First-principles data

compound, symmetry, system, method, result
CuAu6Sb, P4/mmm, -, DFT (r2SCAN), L* value 85; colour parameter a* 2; b* value 7; C* value in CIELAB color space 7
ErPt2Si2, P4/nmm, "(001) face, Er termination above Si", DFT (r2SCAN), work function Φ 2.59 eV
Mo2ZrSnS8, Amm2, -, r2SCAN+D3(BJ), magnetic moment 0.05 μB per atom
YCuO3, P63cm, -, hybrid DFT (HSE06), calculated Eg 0.00 eV
CaTi2SnO6, Pmc21, -, hybrid DFT (HSE06), calculated Eg 2.44 eV
CrCo2ZnN, P4/mmm, -, DFT (r2SCAN), L* value 75; colour parameter a* 3; b* value 7; C* value in CIELAB color space 7
CrNi5Pd2, I4/mmm, -, DFT (r2SCAN), 3d-projected local density of states at the Fermi level per eV per chromium atom 1.42; 3d-projected local density of states at the Fermi level per eV per nickel atom 0.96; 4d-projected local density of states at the Fermi level per eV per palladium atom 0.57
CaCoIrSi2, I-4m2, -, PBEsol + SOC, highest phonon energy ħω_max 56 meV
TaFeSi, Pnma, -, DFT (r2SCAN), 0 K compliance matrix element S11 4.28 1/TPa; 0 K compliance matrix element S22 5.92 1/TPa; 0 K compliance matrix element S33 4.05 1/TPa; 0 K compliance matrix element S12 -2.60 1/TPa; 0 K compliance matrix element S13 -0.15 1/TPa; 0 K compliance matrix element S23 -1.78 1/TPa
NdCd(100) covered by TiB(001), -, -, r2SCAN+rVV10, work of separation W_sep 3.08 J/m^2; minimum interfacial distance 2.33 Å
CaCoIrB2, I-4m2, -, DFT (r2SCAN), EFG tensor eigenvalue Vzz for Ca -3.45 ×10²¹ V/m²; EFG asymmetry (Ca) 0.00; absolute value of the nuclear quadrupole coupling constant of calcium 3.40 MHz; highest Ca NQR frequency 0.729 MHz; EFG asymmetry (Co) 0.00
V8Rh, I4/mmm, +2.4% [001] uniaxial strain, MS-PBEl, DOS near EF (about ±0.2 eV) 1.087 states/eV per atom